At the r2SCAN+rVV10 and r2SCAN level, orthorhombic In2BaTe2Se2 in Cccm shows a Fröhlich polaron coupling constant for holes of 1.62, a polaron binding energy Ep (holes) of 32 meV, a polaron-renormalised hole mass of 1.2 m_0 and a ⟨ħω_LO⟩ of 19 meV.
According to DFT-r2SCAN, monoclinic ScY5N6 in C2/m has a Fröhlich polaron coupling constant for holes of 0.976, a polaron binding energy Ep (holes) of 66 meV, a polaron-renormalised hole mass of 0.65 m_0 and a ⟨ħω_LO⟩ of 66 meV.
At the r2SCAN+rVV10 and r2SCAN level, sulvanite-type VCu3Te4 shows a Fröhlich polaron coupling constant for holes of 0.138, a polaron binding energy Ep (holes) of 1.9 meV, a polaron-renormalised hole mass of 0.53 m_0 and a ⟨ħω_LO⟩ of 14 meV.
At the DFT-r2SCAN level, monoclinic PdMgLa2O6 in P21/c shows a Fröhlich polaron coupling constant for holes of 3.97, a polaron binding energy Ep (holes) of 226 meV, a polaron-renormalised hole mass of 8.6 m_0 and a ⟨ħω_LO⟩ of 54 meV.
At the DFT-r2SCAN level, BaNb2O6 in C2221 shows a Fröhlich polaron coupling constant for holes of 6.28 and a ⟨ħω_LO⟩ of 70 meV.
At the r2SCAN+rVV10 and r2SCAN level, Cs2LiScCl6 in R-3m shows a Fröhlich polaron coupling constant for holes of 6.08 and a ⟨ħω_LO⟩ of 30 meV.
At the DFT-r2SCAN level, CaScF5 in C2/c shows a Fröhlich polaron coupling constant for holes of 14.0 and a ⟨ħω_LO⟩ of 54 meV.
At the DFT-r2SCAN level, half-Heusler SnPtTh shows a Fröhlich polaron coupling constant for holes of 0.094, a polaron binding energy Ep (holes) of 1.4 meV, a polaron-renormalised hole mass of 0.49 m_0 and a ⟨ħω_LO⟩ of 15 meV.
According to DFT-r2SCAN, BaTiO3 in P21/m has a Fröhlich polaron coupling constant for holes of 6.62 and a ⟨ħω_LO⟩ of 43 meV.